First-principles data

Within DFT (r2SCAN), monoclinic Sn3Pt2MgSr2 (Cm) is found to have a C11 of 76.7 GPa, a C12 of 36.9 GPa, a C13 of 26.4 GPa, a C22 of 125 GPa, a C23 of 64.7 GPa and a C33 of 99.1 GPa.

Within DFT (PBEsol), orthorhombic Ni3Cs2S4 (Fmmm) is found to have a compression modulus of 24 GPa.

Within DFT (r2SCAN), tetragonal Rh3ScY2 (P4/mmm) is found to have a calculated electronic band gap of 0.00 eV.

Within hybrid DFT (HSE06), rhombohedral Mo6W (R-3m) is found to have a calculated electronic band gap of 0.00 eV.

V_Li in tetragonal Li8N2Se (I41md) (crystallographic site 4a located at 0, 0, 0.42) was studied in r²SCAN with HSE06 band edges (remark: further charges may be stable), where its (-/0) charge transition level above the VBM equals 0.81 eV and its (-/0) charge transition level below the CBM equals 2.19 eV.

Within r²SCAN+rVV10, monoclinic PdTe2O5 (C2/c) is found to have an atomic volume of 14.6 Å³/atom.

Within hybrid DFT (HSE06), tetragonal niobium(IV) oxide (I41/amd) is found to have a calculated electronic band gap of 0.00 eV. Experimentally, NbO2 (I41/a) has a band gap of 0.88 eV.

tetragonal AuPtPd2 (P4/mmm) was studied in DFT (PBEsol) (remark: without LO-TO splitting), where its highest Γ-point phonon frequency equals 204 cm⁻¹.